DFT results

SevenNet-l3i5 (machine-learned potential) run on CaRuO3 (P63/mmc) finished: conventional cell volume = 367.8 Å³, number of formula units Z = 6
r²SCAN run on Hf₄Ni₃Pt (Pmm2) finished: conventional cell volume = 133.9 Å³, number of formula units Z = 1
r2SCAN+rVV10 run on orthorhombic CsPbCl3 (Pnma) finished: conventional cell volume (Z = 4) = 691.4 Å³
GFN1-xTB (tight binding) run on TiPt₃S₆Se₂ (P3m1) finished: conventional cell volume (12 atoms) = 205.2 Å³
r2SCAN+rVV10 run on YI₃ (R-3) finished: conventional cell volume (hexagonal axes) = 1012 Å³, number of atoms in the cell = 24, volume per atom = 42.17 Å³
MS1 run on MgWO4 (I41/a) finished: conventional cell volume (24 atoms) = 266.4 Å³
r2SCAN+rVV10 run on AgHg₂I (R3m) finished: conventional cell volume (hexagonal axes) = 409.7 Å³, number of atoms in the cell = 12, volume per atom = 34.14 Å³
r2SCAN+U+rVV10 run on K₂TlCrCl₈ (P2/m) finished: conventional cell volume = 330.8 Å³, number of atoms in the cell = 12
MACE-MPA-0 (machine-learned potential) run on RbYTe₂ (P6₃/mmc) finished: conventional cell volume = 305.5 Å³, number of atoms in the cell = 8, volume per atom = 38.18 Å³
r2SCAN+rVV10 run on C₁₃H₁₂N₄O₂ (P-1) finished: conventional cell volume (Z = 2) = 568.5 Å³
r²SCAN run on CuGaGeTe₄ (I-4) finished: conventional cell volume (Z = 2) = 414.8 Å³
MACE-MPA-0 (machine-learned potential) run on Na₅CuO₂Te (P4/mmm) finished: conventional cell volume (9 atoms) = 191.6 Å³, volume per atom = 21.29 Å³
r²SCAN run on RaIn₂Po₄ (I422) finished: conventional cell volume (14 atoms) = 597.9 Å³
HSE run on V2Ti4C3N3 (P3m1) finished: conventional cell volume = 115.0 Å³, number of atoms in the cell = 12, volume per atom = 9.582 Å³
GGA-PBEsol run on Ti₄InAs₃ (P6₃/mmc) finished: conventional cell volume = 285.1 Å³, number of atoms in the cell = 16
r²SCAN run on Zr₂P₂O (C2/m) finished: conventional cell volume (20 atoms) = 378.4 Å³, volume per atom = 18.92 Å³